Calculated properties

Calculations on monoclinic Ga2VMoO6 in C2/c, monoclinic with r2SCAN+U yield an electron effective mass of 21.00 m_0.
Calculations on cubic Rb2NaNF6 in Fm-3m, cubic with PBEsol yield an electron effective mass of 1.48 m_0.
With LDA, we obtain for SiCO4 in P1 an electron effective mass of 0.62 m_0.
Calculations on orthorhombic Ce2AcNpO8 in Pmmm, orthorhombic with r²SCAN yield an electron effective mass of 7.00 m_0.
With PBEsol, we obtain for rhombohedral KClF6 in R-3m, rhombohedral (under biaxial strain of -0.8% in the (11-20) plane) (remark: doubtful: two programs disagree under PBEsol) an electron effective mass of 1.84 m_0.
Calculations on trigonal CsGaZrBr6 in P-31c, trigonal with r2SCAN+rVV10 yield an electron effective mass of 13.00 m_0.
With r2SCAN+rVV10, we obtain for orthorhombic C4H4N4O2 in Pccn, orthorhombic an electron effective mass of 4.80 m_0.
With r2SCAN+rVV10, without spin-orbit coupling, over all directions, we obtain for cubic WSBr in F-43m, cubic an electron effective mass of 0.82 m_0.